At the PBEsol level, Al2Ga3N2P3 (R3m, no. 160) shows a unit cell volume (hexagonal axes) of 495.3 Å³ and a number of atoms in the cell of 30.
According to PET-OMat-S (machine-learned potential), BiIn2LaSe4 (P2/m, no. 10) has a unit cell volume (Z = 1) of 247.7 Å³ and a volume per atom of 30.97 Å³.